First-principles data

TASK run on SnMg4SiO8 in P3m1, +2% [1-100] uniaxial strain, lateral dimensions fixed finished: computed band gap = 4.63 eV